First-principles data

crystal  space group  case  method  relative energy taking the R-3m atomic ordering with 40% unlike-species pairs as zero [meV atom⁻¹]
Pb4S2SeTe  R3m  R3m configuration, 20% heteroatomic pairs  r²SCAN  0.119